Simulation summary

crystal; space group; theory; result
YCuMg14O16; P4/mmm; r²SCAN; hole eff. mass (c direction) 1.3 mₑ
Ba2HOBr; Cmme; r2SCAN+rVV10; "energy above the hull (EAH) 0.0 meV atom⁻¹; E_coh 4.37 eV/atom; mass per unit volume 4.80 g/cm3"